Calculated properties

MgFeS2 (R-3m) by DFT (r2SCAN) -> unit-cell volume (hexagonal axes) 201.5 Å³, number of atoms in the cell 12, volume per atom 16.79 Å³
SnCsTeS$_2$ (P1) by r2SCAN-L -> unit-cell volume 367.5 Å³, number of atoms in the cell 10
TlKRb$_2$Cl$_4$ (R-3m) by r2SCAN+rVV10 -> unit-cell volume (hexagonal axes) 673.2 Å³, number of atoms in the cell 24, volume per atom 28.05 Å³
Zn$_5$N$_3$ (P6$_3$/mmc) by DFT (r2SCAN) -> unit-cell volume 211.2 Å³, number of formula units Z 2, volume per atom 13.20 Å³
A15 SnZr$_3$ by DFT (PBEsol) -> unit-cell volume (8 atoms) 172.5 Å³
CeB2C2 (P4/mbm) by DFT (PBE) -> unit-cell volume (Z = 2) 109.1 Å³, volume per atom 10.91 Å³
TiAgAl2 (P4mm) by PET-OMat-S (machine-learned potential) -> unit-cell volume 66.57 Å³, number of atoms in the cell 4, volume per atom 16.64 Å³
Al$_4$ZrBaSi$_4$ (P2/m) by vdW-DF-C09 -> unit-cell volume 207.6 Å³, number of atoms in the cell 10
AgNdTe$_2$ (P2$_1$2$_1$2) by DFT (r2SCAN) -> unit-cell volume 764.9 Å³, number of formula units Z 6
ZrSc$_4$O (C2/c) by DFT (r2SCAN) -> unit-cell volume (24 atoms) 478.8 Å³
TaHfCeO$_6$ (P312) by hybrid DFT (HSE06) -> unit-cell volume 127.0 Å³, number of formula units Z 1
FePt3 (P4/mmm) by DFT (PBEsol) -> unit-cell volume (Z = 1) 57.18 Å³
CdZnCa$_4$Si$_2$ (P4/mmm) by PET-OMat-S (machine-learned potential) -> unit-cell volume 197.5 Å³, number of formula units Z 1
PbH2 (P41212) by DFT (r2SCAN) -> unit-cell volume (Z = 4) 207.8 Å³, volume per atom 17.31 Å³
ZnBaOS (Cmcm) by hybrid DFT (HSE06) -> unit-cell volume 313.4 Å³, number of atoms in the cell 16
L21 AlRu$_2$Cr by MACE-MPA-0 (machine-learned potential) (remark: not the ground state) -> unit-cell volume (Z = 4) 215.8 Å³